DFT results

| Formula | Symmetry | System | Method | Remark | ΔE_sub [eV] |
|---|---|---|---|---|---|
| AgCuCdSiTe4 | I-4, #82 | substitutional gold on the cadmium site, 1 in 5 | AM05 | doubtful: it includes the strain energy of another functional's geometry | 0.82 |
| corundum-type In2O3 | - | substitutional lithium on the indium site, 1 in 12 | SevenNet-0 (machine-learned potential) | - | 2.77 |
| MgMoPd6 | P4/mmm, #123 | substitutional cobalt on the palladium site (next to 4 Mo and 8 Pd), 1 in 24 | SevenNet-l3i5 (machine-learned potential) | - | 0.08 |
| gamma-TiAl | P4/mmm, #123 | substitutional cobalt on the aluminum site, 1 in 16 | HSE06 | doubtful: the cells may be in different spin or electronic states, so their differences needn't come from the stated change | -0.30 |
| Ca2AuAg | Fm-3m, #225 | substitutional lead on the gold site, 1 in 8 | LDA | doubtful: it includes the strain energy of another functional's geometry | 0.36 |
| TaCo2P2 | P-3m1, #164 | substitutional chlorine on the phosphorus site, 1 in 12 | PET-OMAD-S (machine-learned potential) | - | 3.04 |
| Sr2OTe | Cmcm, #63 | substitutional antimony on the tellurium site, 1 in 8 | r2SCAN | - | 2.23 |
| IrO2 | P42/mnm | Y substituting for Ir, 1 in 8 | HSE06 | - | -5.33 |
| InSb | P3m1, #156 | substitutional tin on the antimony site, 1 in 18 | BEEF-vdW | doubtful | 0.67 |
| Au3Ag | Cmmm, #65 | substitutional lithium on the silver site, 1 in 8 | r²SCAN+SOC | doubtful: it includes the strain energy of another functional's geometry | -1.07 |
| Ga4Al4Te3Se5 | P3m1 | As substituting for Te (site 1 of 3), 1 in 9 | MACE-MPA-0+D3(BJ) (machine-learned potential) | - | 0.82 |
| Pd9Ag2Sn | P4/mmm, #123 | substitutional cadmium on the tin site, 1 in 4 | PBEsol | - | 0.98 |
| MgVO3 | Cmcm, #63 | substitutional germanium on the magnesium site, 1 in 8 | HSE06 | doubtful: it includes the strain energy of another functional's geometry | 4.87 |
| Hf6GeAs2 | P31m, #157 | substitutional niobium on the hafnium site (12-fold site), 1 in 18 | r2SCAN | - | 0.45 |
| Au5Sn | R32, #155 | substitutional rhodium on the tin site, 1 in 4 | PBEsol | doubtful | 1.03 |
| CuInTe2 | I-42d, #122 | substitutional hafnium on the indium site, 1 in 8 | N12 | doubtful: it includes the strain energy of another functional's geometry | 0.72 |
| KNbO3 | Amm2 | Ca substituting for K, 1 in 6 | HSE06 | doubtful: it includes the strain energy of another functional's geometry | -1.65 |
| Ag3In4Sn | P3m1, #156 | substitutional gallium on the indium site (next to 3 Ag and 9 In), 1 in 16 | HSE06 | doubtful: it includes the strain energy of another functional's geometry | 0.14 |
| Ba2YPd3Sb4 | C222 | Sn substituting for Sb (site 2 of 3), 1 in 12 | N12 | doubtful: it includes the strain energy of another functional's geometry | 0.07 |
| Cr2GaC MAX phase | - | substitutional arsenic on the gallium site, 1 in 8 | r2SCAN | doubtful | -1.08 |